DFT results

## CaIn₂Cl₄ [C2/m]
rVV10 results
cell volume per atom: 29.2 Å3/atom

## BeGeN2 [Pna21], N on Ge's site
r²SCAN with HSE06 band edges results
charge-state transition level (+/0) referenced to the VBM: 1.86 eV
charge-state transition level (+/0) under the CBM: 3.16 eV
charge-state transition level (0/−) referenced to the VBM: 2.95 eV
charge-state transition level (0/−) under the CBM: 2.08 eV
charge-state transition level (−/2−) referenced to the VBM: 3.41 eV
charge-state transition level (−/2−) under the CBM: 1.62 eV

## CsRbAsH [Cm]
r²SCAN+rVV10 results
electron band mass: 0.29 m_e

## tantalum dioxychloride (TaO₂Cl) [Cmcm]
r²SCAN+rVV10 results
Ta 5d orbital occupancy per atom: 2.3
band center ε_5d − E_VBM of occupied Ta states: -3.98 eV
O 2p orbital occupancy per atom: 4.8
band center ε_2p − E_VBM of occupied O states: -3.11 eV
Cl 3p orbital occupancy per atom: 5.4
band center ε_3p − E_VBM of occupied Cl states: -1.38 eV

## B₂SO₆ [P2₁/c]
r²SCAN results
heat of formation: -1.93 eV/atom

## Cs2HfClBr5 [I4mm], on the lattice of Cs2TiClBr5
HSE06+BSE results
ground-state direct-exciton binding energy: 1.253 eV
lowest dipole-allowed exciton energy: 3.408 eV
refractive index at 589 nm including excitonic effects: 2.049

## HfSiO4 [I41/amd], Ar migration by the interstitial mechanism, zircon-type, charge 0
HSE06 results
[0 0 1] migration barrier: 0.02 eV

## calcite-type vanadium borate
r²SCAN results
calculated energy band gap: 0.36 eV

## ErPtSn [P6̄2m]
r²SCAN results
(1/ρ)(dρ/dT) at 300 K: 0.34 % per K
electrical resistivity at 77 K: 6.3 micro-ohm cm
8 nm wire resistivity at 300 K along the best of three axes: 28 micro-ohm cm
current-weighted electron mean free path at 300 K: 11 nm
Drude scattering time τ at 300 K: 17 fs
Wiedemann–Franz estimate of κe at T = 300 K: 24 W/m-K

## Si4CGe3 [P3m1]
r²SCAN results
second-order elastic constant C33: 253.2 GPa
second-order elastic constant C44: 56.23 GPa
polycrystalline Poisson's ratio ν (Hill average): 0.242
estimated Vickers hardness (empirical correlation): 8.831 GPa
longitudinal sound speed in the polycrystalline material: 6.685 km s⁻¹
aggregate shear-wave velocity VS: 3.898 km s⁻¹

## B2 NiSi [Pm-3m]
r²SCAN results
volume-specific absorption cross-section σ_abs/V of a small sphere in H₂O (400–700 nm): 20 μm²/μm³
volume-specific absorption cross-section σ_abs/V of a small sphere in H₂O (700–1350 nm): 3.2 μm²/μm³

## Ag₆ZnGa₈ [R3̄]
r²SCAN results
interband part of Im ε(ω) at a photon energy of 0.5 eV: 157
interband part of Im ε(ω) at a photon energy of 0.75 eV: 90
interband part of Im ε(ω) at a photon energy of 1 eV: 64
interband part of Im ε(ω) at a photon energy of 1.25 eV: 49
interband part of Im ε(ω) at a photon energy of 1.5 eV: 40
interband part of Im ε(ω) at a photon energy of 2 eV: 29

## MgScTi3V3N8 [R-3m]
r²SCAN results
net magnetic moment μ: 0.00 μ_B/atom

## BaCaLaSbO₆ [P1̄]
r²SCAN results
electron polaron coupling constant α: 2.90
polaron binding energy for electrons: 165 meV
polaron mass for electrons: 1.3 m_e
average energy of the polar longitudinal-optic modes: 55 meV

## skutterudite rhodium triphosphide, holes
r²SCAN + SOC results
remark: The undoped crystal's own electrons and holes change the coefficient by 10 μV/K or more up to 10²⁰ per cm³ at 300 K, up to 10²⁰ at 600 K and up to 10²⁰ at 900 K, and the second set's often at heavier doping and lower temperature too. Those values, of which some even have their sign reversed, hang on the overlap, and on giving electrons and holes the same relaxation time. r2SCAN can close a real gap. HSE06 gives these bands no gap
maximum PF/τ at 300 K: 0.62 ×10¹⁰ W/(m K² s)
maximum PF/τ at 600 K: 2.1 ×10¹⁰ W/(m K² s)
maximum PF/τ at 900 K: 3.9 ×10¹⁰ W/(m K² s)

## CuC₈H₁₆S₄I [I4]
r²SCAN+rVV10 results
E_hull: 68 meV per atom
cohesive energy: 4.02 eV/atom
ρ_calc: 2.24 g/cm3
E_form (SOC): -0.124 eV/atom